Simulation summary

crystal	space group	theory	result
Ga2MnS4	I-4	r2SCAN and HSE06	largest longitudinal e 0.15 C/m²; largest longitudinal d 2.3 pC/N; largest shear d 7.0 pC/N; size of hydrostatic d 0.0 pC/N; largest longitudinal g 32.1 mV m/N; largest thickness coupling k2 0.3 %
GeI2	P63mc	r2SCAN+rVV10 and r2SCAN	largest longitudinal e 0.15 C/m²; size of hydrostatic d 0.5 pC/N; largest longitudinal g 41.8 mV m/N; largest thickness coupling k2 0.3 %; largest clamped film e31f 0.22 C/m²; largest harvesting figure 0.15 GPa
Ag2SrBaSe2F2	P4mm	r2SCAN meta-GGA	largest longitudinal e 0.17 C/m²; largest longitudinal d 2.9 pC/N; largest shear d 5.1 pC/N; size of hydrostatic d 1.2 pC/N; largest longitudinal g 26.5 mV m/N; largest thickness coupling k2 0.3 %
Zn3BeO4	I-42m	r2SCAN meta-GGA	largest longitudinal e 0.85 C/m²; largest longitudinal d 4.8 pC/N; largest shear d 8.5 pC/N; size of hydrostatic d 0.0 pC/N; largest longitudinal g 57.2 mV m/N; largest thickness coupling k2 3.2 %
MoLiP2O7	P21	r2SCAN+U and HSE06	largest longitudinal e 0.23 C/m²; largest longitudinal d 1.9 pC/N; largest shear d 2.8 pC/N; size of hydrostatic d 2.5 pC/N; largest longitudinal g 37.9 mV m/N; largest thickness coupling k2 0.8 %
Sr4Al6O12S	I-43m	r2SCAN meta-GGA	largest longitudinal e 0.75 C/m²; largest longitudinal d 9.7 pC/N; largest shear d 16.8 pC/N; size of hydrostatic d 0.0 pC/N; largest longitudinal g 104 mV m/N; largest thickness coupling k2 4.7 %
half-Heusler SnPtTh	-	r2SCAN meta-GGA	largest longitudinal e 0.58 C/m²; largest longitudinal d 7.7 pC/N; largest shear d 13.3 pC/N; size of hydrostatic d 0.0 pC/N; largest longitudinal g 34.4 mV m/N; largest thickness coupling k2 0.9 %
Tl2CdGeTe4	I-42m	r2SCAN+rVV10 and r2SCAN	largest longitudinal e 0.47 C/m²; largest longitudinal d 17.2 pC/N; largest shear d 34.1 pC/N; size of hydrostatic d 0.0 pC/N; largest longitudinal g 70.9 mV m/N; largest thickness coupling k2 2.1 %
InSbP4O14	Pna21	r2SCAN meta-GGA	largest longitudinal e 0.08 C/m²; largest longitudinal d 0.5 pC/N; largest shear d 0.5 pC/N; size of hydrostatic d 0.8 pC/N; largest longitudinal g 9.4 mV m/N; largest thickness coupling k2 0.1 %